Computed values

Task: estimate the DFT-r2SCAN result for Y<sub>2</sub>ZnC (space group P6<sub>3</sub>/mmc).
Answer: ε<sub>2</sub>^inter(0.5 eV) 20, ε<sub>2</sub>^inter(0.75 eV) 38, ε<sub>2</sub>^inter(1 eV) 35, ε<sub>2</sub>^inter(1.25 eV) 17, ε<sub>2</sub>^inter(1.5 eV) 12 and ε<sub>2</sub>^inter(2 eV) 13

Q: What does DD-RSH-CAM give for a H interstitial defect (H<sub>i</sub>) in LiTlS (space group P4/nmm) (remark: further charges may be stable)?
A: The E(+/-) - E<sub>VBM</sub> is 1.69 eV and the E<sub>CBM</sub> - E(+/-) is 0.04 eV.

Q: What does DFT-r2SCAN give for Al<sub>5</sub>Ge (space group Cmmm)?
A: The bulk modulus is 85 GPa.

Task: estimate the HSE06 + spin-orbit coupling result for electrons in BiGaCl4 (space group C2/c).
Answer: largest ratio of power factor to scattering time at 300 K 6.4 ×10¹⁰ W/(m K² s), largest ratio of power factor to scattering time at 600 K 9.9 ×10¹⁰ W/(m K² s) and largest ratio of power factor to scattering time at 900 K 10 ×10¹⁰ W/(m K² s)

Task: estimate the PET-MAD-S 1.6 (machine-learned potential) result for TiPtSi (space group P6<sub>3</sub>mc).
Answer: atomic volume 15.3 Å³ per atom

Q: What does DFT-HSE06 give for K<sub>4</sub>(CN)<sub>2</sub>S (space group Pbam)?
A: The calculated min. direct gap is 3.77 eV.

Task: estimate the DFT-r2SCAN result for Ni<sub>7</sub>Al<sub>12</sub> (space group P-1).
Answer: N(E<sub>F</sub>) 0.25 per eV per atom

Task: estimate the DFT-r2SCAN result for gadolinium oxyfluoride (space group Cmme).
Answer: total magnetic moment per atom 0.00 μB per atom

Q: What does DFT-PBEsol give for Mg<sub>3</sub>In<sub>2</sub>S<sub>6</sub> (space group R3)?
A: The G-modulus is 15 GPa and the Young's modulus (Y) is 40 GPa.

Q: What does r²SCAN+U give for Co(VO)<sub>2</sub>(PO<sub>4</sub>)<sub>2</sub> (space group P2<sub>1</sub>/c)?
A: The elastic stiffness C46 is -3.8 GPa.

Task: estimate the DFT-r2SCAN result for Ba<sub>8</sub>PtAu<sub>4</sub> (space group R-3m).
Answer: ε<sub>2</sub>^inter(3 eV) 1.7 and ε<sub>2</sub>^inter(5 eV) 3.2

Q: What does r²SCAN+rVV10 give for CdTe (space group I4/m)?
A: The shortest Cd–Te bond length is 2.77 Å.

Task: estimate the r²SCAN+rVV10 result for Fr2CuBrCl6 (space group I4/mmm).
Answer: energy above the hull (EAH) 0.0 meV atom⁻¹, mass density 4.44 g/cm³ and formation energy with SOC -1.283 eV atom⁻¹

Task: estimate the MACE-MPA-0 (machine-learned potential) result for Ir<sub>8</sub>PdPt (space group P4/m).
Answer: frequency of the lowest Γ-point optical mode (negative values denote imaginary frequencies) 107.0 cm-1

Q: What does r²SCAN + spin-orbit coupling give for CB electrons in arsenopyrite-type rhodium diphosphide (remark: The undoped crystal's own electrons and holes change the coefficient by 10 μV/K or more up to 10¹⁹ per cm³ at 600 K and up to 10²⁰ at 900 K, and the second set's often at heavier doping and lower temperature too. Those values, of which some even have their sign reversed, hang on the gap, and on giving electrons and holes the same relaxation time. r2SCAN usually makes a gap too narrow. HSE06 gives these bands a gap of 0.81 eV)?
A: The Seebeck coefficient at 300 K and a carrier concentration of 1e+18 cm⁻³ is -583 uV/K, the Seebeck coefficient at 300 K and a carrier concentration of 1e+19 cm⁻³ is -386 uV/K, the Seebeck coefficient at 300 K and a carrier concentration of 1e+20 cm⁻³ is -199 uV/K and the Seebeck coefficient at 300 K and a carrier concentration of 1e+21 cm⁻³ is -79 uV/K.

Task: estimate the DFT-r2SCAN result for SrPd<sub>6</sub>As<sub>2</sub> (space group P4/mmm).
Answer: calculated bandgap energy 0.00 eV

Q: What does r²SCAN+U give for La<sub>2</sub>ZnMnO<sub>6</sub> (space group R-3)?
A: The V<sub>zz</sub> at the O nucleus is 6.64 ×10²¹ V/m², the electric field gradient asymmetry η at the oxygen nucleus is 0.18, the modulus of the oxygen nuclear quadrupole coupling e²Qq/h is 4.11 MHz and the highest pure quadrupole resonance frequency of oxygen is 1.23 MHz.

Task: estimate the r²SCAN+D3(BJ)-ATM result for ScAgF<sub>4</sub> (space group P4/mmm).
Answer: frequency of the lowest Γ-point optical mode (negative values denote imaginary frequencies) 90.05 cm-1, mean high-frequency relative permittivity 2.879, zero-frequency electronic refractive index (directional average) 1.697 and birefringence (n<sub>e</sub> − n<sub>o</sub>) 0.013

Q: What does DFT-r2SCAN give for TiRh<sub>3</sub> (space group P6<sub>3</sub>/mmc)?
A: The unscreened Drude plasma energy is 5.16 eV, the lowest bare plasma energy over all polarisations is 4.85 eV, the ħω of the lowest plasmon is 10.23 eV, the solar absorptance at zero transmittance is 35 %, the visible light transmittance of a 10 nm film is 7 % and the hyperbolic window width is 0.00 eV.

Q: What does DFT-r2SCAN give for Zr2(AsO4)2(SO4) (space group Cc) (remark: signs depend on the cell's orientation)?
A: The electro-optic tensor element r<sub>21</sub> is -0.43 pm/V, the electro-optic tensor element r<sub>23</sub> is 0.26 pm/V, the electro-optic tensor element r<sub>33</sub> is 0.13 pm/V and the electro-optic tensor element r<sub>51</sub> is 0.02 pm/V.

Q: What does DFT-r2SCAN give for Ba<sub>2</sub>Pd<sub>6</sub>InSi (space group R-3m)?
A: The real part of the dielectric function at 633 nm is -0.86 and the dielectric loss factor ε″ at 633 nm wavelength is 16.

Task: estimate the DFT-r2SCAN result for zinc metagermanate ilmenite.
Answer: bulk modulus 195 GPa

Q: What does DFT-r2SCAN give for La<sub>4</sub>FeRu<sub>3</sub>As<sub>4</sub>O<sub>4</sub> (space group P-4m2)?
A: The mean atoms-in-molecules (AIM) charge on La is 2.01 e, the mean atoms-in-molecules (AIM) charge on Fe is 0.51 e, the mean atoms-in-molecules (AIM) charge on Ru is -0.22 e, the mean atoms-in-molecules (AIM) charge on As is -0.62 e and the mean atoms-in-molecules (AIM) charge on O is -1.35 e.

Q: What does r²SCAN+U give for CrS2IO8 (space group C2/m)?
A: The modulus of the Cr atomic spin moment with SO coupling is 2.42 μ_B.

Q: What does DFT-HSE06 give for Rb<sub>3</sub>SbS<sub>4</sub> (space group Pnma)?
A: The calculated bandgap energy is 3.27 eV.

Q: What does r²SCAN+rVV10 give for delafossite PtCoO<sub>2</sub> (01-12) on top of B1 HoS (100)?
A: The work of separation W<sub>sep</sub> is 2.59 J/m2, the shortest interatomic distance across the interface is 2.19 Å and the work function of the film minus that of the substrate is 2.60 eV.

Task: estimate the DFT-PBEsol result for InSbO<sub>2</sub> (space group P6<sub>3</sub>/mmc) (remark: without LO-TO splitting).
Answer: highest-frequency Γ mode without LO–TO splitting 509 cm-1

Task: estimate the DFT-r2SCAN result for ScZr<sub>2</sub>Ga<sub>6</sub> (space group P6/mmm).
Answer: interband ε<sub>2</sub> averaged over 800–2500 nm 27

Q: What does DFT-HSE06 give for PbGe<sub>2</sub>Si<sub>5</sub> (space group Pmm2) (at 2 GPa)?
A: The calculated direct band gap is 0.701 eV and the median of the optical transition energies is 4.152 eV.

Q: What does r²SCAN+rVV10 give for Ag<sub>2</sub>ZnIn (space group Pmmn)?
A: The G-modulus is 31 GPa and the Young's modulus (Y) is 83 GPa.

Q: What does r²SCAN + spin-orbit coupling give for CrPd<sub>3</sub> (space group I4/mmm)?
A: The magnetocrystalline anisotropy energy per unit volume is -1.26 MJ/m³ and the magnetic anisotropy energy (MAE) is -0.46 meV per magnetic atom.

Task: estimate the DFT-r2SCAN result for Ba2Au4GaGe3 (space group P-4m2).
Answer: bulk modulus 74 GPa